Simulation summary

Task: estimate the DFT (r2SCAN) result for Cs3Ca4F12 (Im-3m).
Answer: Vzz(Cs) 1.99 ×10²¹ V/m², cesium electric field gradient (EFG) asymmetry parameter 0.00, absolute value of eQV_zz/h at the cesium nucleus 0.165 MHz, Cs NQR frequency ν_NQR (highest line) 0.035 MHz, Vzz(Ca) 1.08 ×10²¹ V/m² and calcium electric field gradient (EFG) asymmetry parameter 0.00

Task: estimate the r²SCAN+rVV10 result for monoclinic CeNaKSe3 (P21/m).
Answer: Vzz(K) -1.43 ×10²¹ V/m², potassium electric field gradient (EFG) asymmetry parameter 0.39, absolute value of eQV_zz/h at the potassium nucleus 2.08 MHz, K NQR frequency ν_NQR (highest line) 1.07 MHz, Vzz(Na) 0.135 ×10²¹ V/m² and sodium electric field gradient (EFG) asymmetry parameter 0.83

Task: estimate the DFT (r2SCAN) result for tetragonal Al4CuPt3Sr2 (P-4m2).
Answer: Vzz(Sr) 2.61 ×10²¹ V/m², strontium electric field gradient (EFG) asymmetry parameter 0.33, absolute value of eQV_zz/h at the strontium nucleus 19.3 MHz, Sr NQR frequency ν_NQR (highest line) 3.18 MHz, Vzz(Cu) 3.88 ×10²¹ V/m² and copper electric field gradient (EFG) asymmetry parameter 0.00

Task: estimate the DFT (r2SCAN) result for monoclinic K2SiH2F4 (C2/m).
Answer: Vzz(H) 1.22 ×10²¹ V/m², hydrogen electric field gradient (EFG) asymmetry parameter 0.09, absolute value of eQV_zz/h at the hydrogen nucleus 0.084 MHz, H NQR frequency ν_NQR (highest line) 0.065 MHz, Vzz(F) 10.1 ×10²¹ V/m² and fluorine electric field gradient (EFG) asymmetry parameter 0.11